Simulation summary

- MgRh4O8 (space group R3m, rhombohedral): MACE-MPA-0 (machine-learned potential) volume of the conventional unit cell (hexagonal axes, Z = 3) 480.8 Å³
- Ga2AlAs3 (space group P3m1, trigonal): GFN1-xTB (tight binding) unit cell volume (Z = 2) 278.5 Å³
- Lu3Ni2 (space group C2/m): r²SCAN unit cell volume (20 atoms) 411.0 Å³
- SnGe2Se3 (space group C2/m, monoclinic): PBE cell volume V 585.9 Å³, number of formula units Z 4